Simulation summary

Fe8N, (101) film, about 8 Å thick
functional: GGA-PBEsol
magnetic moment: 2.08 μ_B/atom

Ni5Cu (P4/mmm, tetragonal), (110) face, film thickness 5.2 Å
functional: r2SCAN+rVV10
remark: doubtful
magnetic moment: 0.66 μ_B/atom

MnNpF6 (Fm-3m)
functional: r2SCAN+U
magnetic moment: 0.00 μ_B/atom

Ce6Ru2Hg (C2/m, monoclinic)
functional: r2SCAN meta-GGA
magnetic moment: 0.00 μ_B/atom